* KNaPtP₂ (Cmcm): DFT (r2SCAN) electron effective mass m_n* (density of states) 0.32 m_e, conduction-band effective DOS at room temperature 4.5e+18 cm⁻³, energy offset of the second conduction band from the first 0.90 eV, hole effective mass m_h* 0.40 m_e, density-of-states mass m_d* for holes 1.6 m_e, effective density of states at the valence band edge at room temperature 5.1e+19 cm⁻³
* In₂AsP(001)–Ti₂AlN interface: DFT (r2SCAN) areal energy density of the interface -0.675 J m⁻²
* Co₆RhIr (P6̄m2): DFT (r2SCAN) (remark: metallic, and in good metals electrons carry most of the heat) ratio of bulk to shear moduli (K/G) 2.80, speed of longitudinal sound waves 5.56 km s⁻¹, v_t 2.74 km s⁻¹, average sound velocity 3.07 km s⁻¹, Debye temperature θ_D 403 K, theoretical minimum κ_L 1.2 W/(m K)
* Ba8PdAg2Au (P2/m): DFT (r2SCAN) main component V_zz of the EFG tensor at Pd 1.10 ×10²¹ V/m², η of the EFG at Pd 0.95, unsigned quadrupole coupling constant (QCC) of Pd 17.5 MHz, highest zero-field quadrupole resonance frequency of the Pd nuclei 4.66 MHz, main component V_zz of the EFG tensor at Ag -1.66 ×10²¹ V/m², η of the EFG at Ag 0.98
* Tl(NH₃)₂Cl (C2/c): r2SCAN+rVV10 shifted to the HSE06 gap n_∞ 1.82, ε_inf 3.32, refractive index at a wavelength of 589 nm 1.87, long-wavelength birefringence 0.038, Δn(589 nm) 0.042, Abbe number V_d 22
* ordered YGe₀.₇₅Si₀.₂₅ (Pmm2): DFT (r2SCAN) G 63.1 GPa, Young's modulus 153 GPa, Poisson's ratio ν 0.21, crystal density 5.56 g cm⁻³, B 87.3 GPa, universal anisotropy index (5G_V/G_R + K_V/K_R − 6) 0.57
* Pb₇S₂Se₅ (C2/m), P-on-S substitution (P_{S}), 1 in 6: DFT (PBEsol) substitution energy E_sub 1.70 eV
* Ge(110)–LaSi interface: DFT (r2SCAN) areal energy density of the interface -0.886 J m⁻²